HoKO2 [R-3m, rhombohedral] was studied in r²SCAN+rVV10, where its volume of the unit cell (hexagonal axes) equals 187.0 Å³ and its number of formula units Z equals 3.